Calculated properties

- Sr2Ni(BO3)2 (space group C2/m, #12): r2SCAN+U elastic stiffness C46 9.3 GPa
- Sr3Pd4Ge2 (space group C2/m, #12): DFT (r2SCAN) elastic stiffness C46 -5.1 GPa
- SnBi3 (space group R-3m): r2SCAN+rVV10 elastic stiffness C11 70.2 GPa, elastic stiffness C12 26.7 GPa, elastic stiffness C13 26.1 GPa, elastic stiffness C33 32.6 GPa, elastic stiffness C44 11.5 GPa, elastic stiffness C14 9.0 GPa
- Zr5CS5 (space group C2/m, #12): DFT (r2SCAN) elastic stiffness C44 47.8 GPa, elastic stiffness C55 82.6 GPa, elastic stiffness C66 50.0 GPa, elastic stiffness C15 -29.9 GPa, elastic stiffness C25 1.9 GPa, elastic stiffness C35 15.3 GPa
- La2Co3PtAs4 (space group P-4m2): DFT (r2SCAN) elastic stiffness C11 210 GPa, elastic stiffness C12 73.4 GPa, elastic stiffness C13 91.1 GPa, elastic stiffness C33 221 GPa, elastic stiffness C44 80.2 GPa, elastic stiffness C66 49.5 GPa
- C8H12CdN6O4S2 (space group P21/c, #14): r2SCAN+rVV10 elastic stiffness C11 65.3 GPa, elastic stiffness C12 14.2 GPa, elastic stiffness C13 25.1 GPa, elastic stiffness C22 23.4 GPa, elastic stiffness C23 13.4 GPa, elastic stiffness C33 42.7 GPa
- Ca3V5O12 (space group C2/c, #15): r2SCAN+U elastic stiffness C11 234 GPa, elastic stiffness C12 81.5 GPa, elastic stiffness C13 82.3 GPa, elastic stiffness C22 212 GPa, elastic stiffness C23 106 GPa, elastic stiffness C33 221 GPa
- Sc3RhZn2 (space group Cmmm, #65): DFT (r2SCAN) elastic stiffness C44 66.1 GPa, elastic stiffness C55 69.8 GPa, elastic stiffness C66 35.1 GPa